{"formula": "Ti3S5Se", "sg": "R3", "xc": "optB88-vdW", "lowest optical phonon at the zone centre (negative if imaginary) [cm⁻¹]": 100.5}
{"formula": "Y2Ge2O7", "sg": "C2/m", "case": "-1% biaxial strain in the (001) plane", "xc": "PBEsol+SOC", "lowest optical phonon at the zone centre (negative if imaginary) [cm⁻¹]": -25.41}